Simulation summary

According to PBE barriers and bonds in kinetic Monte Carlo, homoepitaxial growth of Ag on Ag(100) strained by +2%, at 360 K and a flux of 30 ML s⁻¹ has a log₁₀ of the surface density of islands in 1/cm² of 12.86 and an uncovered seed fraction at 1 ML of 5.95 %.